Simulation summary

WN₂ (space group R-3m, #166) was studied in HSE06, where its unit cell volume (hexagonal axes, Z = 3) equals 86.52 Å³.
HfMg₄SiO₈ (space group F-43m, #216) was studied in PBEsol, where its unit cell volume equals 586.4 Å³ and its number of formula units Z equals 4.
Within r2SCAN+rVV10, AlOBr (space group Pmmn, #59) is found to have a unit cell volume of 98.28 Å³ and a number of atoms in the cell of 6.
Within PET-OMat-S (machine-learned potential), Cd3HgS2Te2 (space group P3m1) is found to have a unit cell volume of 249.7 Å³ and a number of atoms in the cell of 8.
Within r²SCAN, PdK₂O₂ (space group Immm, #71) is found to have a unit cell volume (Z = 2) of 160.7 Å³.
RuHfTi₄ (space group P4/mmm, #123) was studied in r2SCAN+rVV10, where its unit cell volume equals 101.7 Å³ and its number of atoms in the cell equals 6.
MgCeK₂Te₄ (space group P2/m, #10) was studied in r2SCAN+rVV10, where its unit cell volume equals 275.7 Å³ and its number of formula units Z equals 1.
Within PBE, NbRb₃Se₄ (space group I-42m, #121) is found to have a unit cell volume of 749.3 Å³, a number of atoms in the cell of 16 and a volume per atom of 46.83 Å³.
ordered Mg₀.₇₅Zn₀.₂₅Se (space group Cm, #8) was studied in MACE-MPA-0 (machine-learned potential), where its unit cell volume equals 421.9 Å³ and its number of atoms in the cell equals 16.
Within SG4, Pt₂Mo₃Ta₃ (space group R32, #155) is found to have a unit cell volume (hexagonal axes) of 386.3 Å³ and a number of formula units Z of 3.
Within r²SCAN, CaAl2Te4 (space group Cccm) is found to have a unit cell volume of 902.0 Å³ and a number of formula units Z of 4.
Within MACE-MPA-0 (machine-learned potential), SnCuNi₂ (space group Ama2, #40) is found to have a unit cell volume (Z = 4) of 213.7 Å³.